Computed values

At the r2SCAN+rVV10 level, Rb2BaInSb2 [Pmc21] shows a DOS at E$_F$ with SOC of 0.25 per eV per atom.